Calculated properties

Pd2AgZn (P4/mmm, tetragonal); r2SCAN; resistivity at 300 K with current parallel to a 2.7 uOhm cm; c-axis resistivity at 300 K 2.9 uOhm cm
Ca2Cu (Pnma, orthorhombic); r2SCAN; resistivity at 300 K with current parallel to a 19 uOhm cm; ρ (I ∥ b) at 300 K 15 uOhm cm; c-axis resistivity at 300 K 16 uOhm cm
Nb4CuSi (P4/mcc, tetragonal); r2SCAN; resistivity at 300 K with current parallel to a 100 uOhm cm; c-axis resistivity at 300 K 46 uOhm cm
EuPdTl2 (Cmcm, orthorhombic); PBEsol; resistivity at 300 K with current parallel to a 25 uOhm cm; c-axis resistivity at 300 K 28 uOhm cm
YSc4O (Cmcm, orthorhombic); r2SCAN; resistivity at 300 K with current parallel to a 150 uOhm cm; ρ (I ∥ b) at 300 K 150 uOhm cm; c-axis resistivity at 300 K 75 uOhm cm